First-principles data

Zn2OS in I-42d was studied in r2SCAN with spin–orbit coupling, where its σ_aa/τ at zero doping and T = 900 K equals 0.00016 ×10¹⁸ per Ω m s and its undoped electrical conductivity over relaxation time along the c axis at 900 K equals 0.00017 ×10¹⁸ per Ω m s.
FeOCl-type ZrNI was studied in r2SCAN with spin–orbit coupling, where its σ_aa/τ at zero doping and T = 900 K equals 0.0011 ×10¹⁸ per Ω m s, its intrinsic electrical conductivity in the b direction divided by the relaxation time at 900 K equals 0.00068 ×10¹⁸ per Ω m s and its undoped electrical conductivity over relaxation time along the c axis at 900 K equals 8.3e-05 ×10¹⁸ per Ω m s.
Within HSE06 with spin–orbit coupling, monoclinic ZnSnSbAs in #9 is found to have an undoped electrical conductivity over relaxation time at 300 K of 0.00011 ×10¹⁸ per Ω m s, an undoped electrical conductivity over relaxation time at 600 K of 0.025 ×10¹⁸ per Ω m s and an undoped electrical conductivity over relaxation time at 900 K of 0.20 ×10¹⁸ per Ω m s.
Within r2SCAN with spin–orbit coupling, tetragonal La5GaSe8 in #82 is found to have a σ_aa/τ at zero doping and T = 900 K of 0.0019 ×10¹⁸ per Ω m s and an undoped electrical conductivity over relaxation time along the c axis at 900 K of 0.00061 ×10¹⁸ per Ω m s.